{"compound": "B4 Fe1 W1", "space_group": "Immm", "method": "PET-OMat-S (machine-learned potential)", "volume of the unit cell (Z = 2) [Å³]": 99.25}